Formula, Symmetry, System, Theory, Remark, Result
eldfellite-type NaV(SO4)2, -, at T = 300 K, r2SCAN+U, -, constant-volume volumetric heat capacity ρc_v 2.20 MJ/(m³ K)
PtTe2Se2, C2/m, -, r2SCAN+rVV10, -, Fermi-level DOS including spin-orbit effects 0.22 per eV per atom
orthorhombic PbZrO3(001) with a cubic TiN(100) overlayer, -, -, r2SCAN+rVV10 with HSE06 band edges, this method failed a lab check: a barrier's change between two metals on one substrate, Schottky barrier Φ_n 0.152 eV; Schottky barrier Φ_p 3.38 eV
Tl3ThF7, "Cmcm, #63", -, r2SCAN shifted to the HSE06 gap, -, n_a(589 nm) 1.91; n_b(589 nm) 1.92; refractive index n in the crystallographic c direction at λ = 589 nm 1.96
"a-In2O3-SnO2 (33.3 mol% SnO2, balance In2O3)", -, -, r2SCAN+rVV10, a learned potential made the glass; this method failed its lab check; its conductivities tend to be low, Allen-Feldman thermal conductivity at 100 K 0.445 W m-1 K-1; Allen-Feldman thermal conductivity at 150 K 0.580 W m-1 K-1; Allen-Feldman thermal conductivity at 200 K 0.674 W m-1 K-1; Allen-Feldman thermal conductivity at 250 K 0.738 W m-1 K-1; Allen-Feldman thermal conductivity at 400 K 0.835 W m-1 K-1; Allen-Feldman thermal conductivity at 500 K 0.864 W m-1 K-1
TiV2Sb, "P42/mmc, #131", -, DFT-r2SCAN, "With all its spins parallel, the crystal lies 40 meV per spin above this order in r2SCAN, which is far less than in the model. So its spins don't follow the model, and none of these values can be relied on", mean local plus induced spin moment per V atom 1.35 μB
Co2CuGe3, Cmmm, -, DFT-r2SCAN, -, mass density 7.87 g/cm^3; energy relative to competing phases 116 meV per atom; energy of cohesion 4.12 eV per atom; density of states at the Fermi level 0.51 per eV per atom
ZnGeAsP, "Cc, #9", C(As), DD-RSH-CAM, -, charge-state transition level (0/−1) referenced to the VBM 0.03 eV; charge-state transition level (0/−1) under the CBM 1.66 eV
Hf5NbIn2, "I4/mmm, #139", -, DFT-r2SCAN, -, density of electronic states at ε_F 0.71 per eV per atom
Ag8GeTe6, P1, -, r2SCAN+rVV10, -, electric field gradient V_zz at Ge 2.57 ×10²¹ V/m²; electric field gradient asymmetry η at the germanium nucleus 0.85; Ge quadrupolar coupling constant C_Q (absolute value) 12.2 MHz; highest Ge NQR frequency 1.91 MHz
NiIr5S8, "F-43m, #216", -, DFT-r2SCAN, -, density of electronic states at ε_F 0.55 per eV per atom
Cu2SnTe3, Imm2, at 6 GPa, DFT-HSE06, -, atomic volume 26.3 A^3/atom
Rb8Sb2Se, "Immm, #71", -, r2SCAN+rVV10, -, shear modulus 6.9 GPa; elastic modulus 17.6 GPa; ν 0.28; mass density 3.56 g/cm^3; bulk modulus 13.1 GPa; universal elastic anisotropy index 0.70
C6H9ClCuN2O4, "P-1, #2", -, r2SCAN+rVV10, -, ΔE_hull 181 meV per atom; energy of cohesion 4.59 eV per atom; mass density 2.11 g/cm^3
Gd3MnAlS7, "P63, #173", -, r2SCAN and HSE06, -, electronic part of the relative permittivity (ε_el) 6.36; ionic permittivity 10.1; index of refraction 2.52; optical anisotropy Δn 0.019; sub-bandgap reflectance 0.187; electronic polarizability 38.9 Å³ per formula unit
Cs4Rb2BiSb, "P-6m2, #187", -, r2SCAN+rVV10, -, electric field gradient V_zz at Bi 3.73 ×10²¹ V/m²; electric field gradient asymmetry η at the bismuth nucleus 0.00; Bi quadrupolar coupling constant C_Q (absolute value) 38.1 MHz; highest Bi NQR frequency 6.35 MHz; electric field gradient V_zz at Sb 0.52 ×10²¹ V/m²; electric field gradient asymmetry η at the antimony nucleus 0.00
Y5Ni2Te, I4/mcm, -, DFT-r2SCAN, -, bulk modulus 64 GPa
Sr4TeS3, "R-3m, #166", -, r2SCAN and r2SCAN+rVV10, -, static k value 10.5
(110) Ba2Al surface, "C2/m, #12", film thickness 8.8 Å, DFT-PBEsol, doubtful: a label or description may not fit the structure that was computed, γ_surf 0.33 J/m^2
Bi3(TeO6)(BO3), "P63, #173", -, DFT-r2SCAN, signs depend on the cell's orientation, piezoelectric modulus d14 0.2 pC/N; piezoelectric modulus d15 6.9 pC/N; piezoelectric modulus d31 1.7 pC/N; piezoelectric modulus d33 13.2 pC/N
V2MoO8, "Cmm2, #35", -1.5% [100] uniaxial strain, PBEsol+U, -, "harmonic average of the effective mass of holes over crystal directions 1.990 m₀; strain-induced change in total energy 2.130 meV per atom; uniaxial stress (+ tensile, − compressive) -3.345 GPa"
Pt3Sn(111) on top of WO3(001) (monoclinic tungsten trioxide structure), -, -, r2SCAN+rVV10, -, equilibrium interface separation d_eq 2.06 Å
C13H16I2N4O, "P-1, #2", -, r2SCAN+rVV10, -, conduction-band effective mass 5.50 m₀
ML MoTe2/Ir(111) interface, -, -, r2SCAN+rVV10, -, unrelaxed separation energy per unit area 1.448 J/m^2; interfacial separation d_int 2.506 Å; contact work function 5.634 eV; vacuum level shift on adding the 2D layer -1.242 eV